Calculated properties

With r2SCAN, we obtain for Ga2Si2O7 in C2/m an electronic permittivity of 3.22, an ionic permittivity of 9.17, a refractive index of 1.79, a birefringence of 0.069, a reflectance below the gap of 0.081 and an electronic polarisability of 11.6 Å³ per formula unit.

Calculations on tetragonal PuOBr in P4/nmm with r2SCAN and PBEsol+U yield an electronic permittivity of 4.93, an ionic permittivity of 20.0, a refractive index of 2.22, a birefringence of 0.247, a reflectance below the gap of 0.144 and an electronic polarisability of 8.93 Å³ per formula unit.

Calculations on LaZnB5O10 in P21/c with r2SCAN yield an electronic permittivity of 3.23, an ionic permittivity of 6.40, a refractive index of 1.80, a birefringence of 0.045, a reflectance below the gap of 0.081 and an electronic polarisability of 16.2 Å³ per formula unit.

Calculations on orthorhombic SrSnSeS in Pmm2 with r2SCAN and r2SCAN+rVV10 (remark: has imaginary modes) yield an electronic permittivity of 11.8, a refractive index of 3.43, a birefringence of 1.040, a reflectance below the gap of 0.301, an electronic polarisability of 20.9 Å³ per formula unit and a highest polar longitudinal frequency of 231 cm-1.

With r2SCANh, we obtain for orthorhombic Ra2Ta2O7 in Cmcm an electronic permittivity of 4.18.

With r2SCAN, we obtain for Mg2CdZn2S5 in I-4m2 an electronic permittivity of 4.70, an ionic permittivity of 3.04, a refractive index of 2.17, a birefringence of 0.017, a reflectance below the gap of 0.136 and an electronic polarisability of 28.8 Å³ per formula unit.

Calculations on KSe3 in C2 with HSE06 yield an electronic permittivity of 6.47, a refractive index of 2.54, a birefringence of 0.881, a reflectance below the gap of 0.190 and an electronic polarisability of 18.7 Å³ per formula unit.

Calculations on trigonal RbFe(SeO4)2 in P321 with HSE06 yield an electronic permittivity of 2.91, a refractive index of 1.71, a birefringence of 0.052, a reflectance below the gap of 0.068 and an electronic polarisability of 17.9 Å³ per formula unit.

With HSE06, we obtain for triclinic MnTaO4 in P-1 an electronic permittivity of 5.10, a refractive index of 2.26, a birefringence of 0.321, a reflectance below the gap of 0.149 and an electronic polarisability of 9.14 Å³ per formula unit.

Calculations on K2SnO3 in Pnma with r2SCAN yield an electronic permittivity of 2.94, an ionic permittivity of 5.03, a refractive index of 1.71, a birefringence of 0.124, a reflectance below the gap of 0.069 and an electronic polarisability of 9.81 Å³ per formula unit.

Calculations on γ-BaAlF5 in P2_1 with HSE06 yield an electronic permittivity of 2.16, a refractive index of 1.47, a birefringence of 0.009, a reflectance below the gap of 0.036 and an electronic polarisability of 6.26 Å³ per formula unit.

With r2SCAN, we obtain for monoclinic BaZnTeO5 in C2/c (remark: has imaginary modes) an electronic permittivity of 3.77, a refractive index of 1.94, a birefringence of 0.079, a reflectance below the gap of 0.103, an electronic polarisability of 13.2 Å³ per formula unit and a highest polar longitudinal frequency of 771 cm-1.

Calculations on Zn2TeSe in I-42d with r2SCAN and r2SCAN+rVV10 yield an electronic permittivity of 7.20, an ionic permittivity of 2.79, a refractive index of 2.68, a birefringence of 0.012, a reflectance below the gap of 0.209 and an electronic polarisability of 16.2 Å³ per formula unit.

With HSE06, we obtain for tetragonal BaLa2PdO5 in P4/mbm an electronic permittivity of 4.76, a refractive index of 2.18, a birefringence of 0.073, a reflectance below the gap of 0.138 and an electronic polarisability of 18.7 Å³ per formula unit.

Calculations on monoclinic Ca7NbSi2N9 in P2_1/m with HSE06 yield an electronic permittivity of 4.93, a refractive index of 2.22, a birefringence of 0.077, a reflectance below the gap of 0.144 and an electronic polarisability of 36.1 Å³ per formula unit.

Calculations on monoclinic BOF in Cm with HSE06 yield an electronic permittivity of 2.06, a refractive index of 1.44, a birefringence of 0.202, a reflectance below the gap of 0.032 and an electronic polarisability of 2.06 Å³ per formula unit.